DFT results

crystal & symmetry & method & result \\
\hline
Mg2PdPt3Si4 & P-4m2, No. 115 & r2SCAN & N(E_F) with SOC 0.42 per eV per atom \\
Mn4Pt15Ga & P4/mmm, No. 123 & r2SCAN & N(E_F) with SOC 0.73 per eV per atom \\
TaRu3 & P-6m2, No. 187 & r2SCAN & N(E_F) with SOC 0.92 per eV per atom; SOC-corrected cohesive energy 6.42 eV/atom \\
Pd6GeSb & P4/mmm & r2SCAN & N(E_F) with SOC 0.40 per eV per atom \\
Mg2Ag5Au & Pbam, No. 55 & r2SCAN & N(E_F) with SOC 0.30 per eV per atom \\
BaIrIn4 & Pmma, No. 51 & r2SCAN & N(E_F) with SOC 0.30 per eV per atom \\
HgBiSb & I4mm, No. 107 & r2SCAN+rVV10 & N(E_F) with SOC 0.33 per eV per atom \\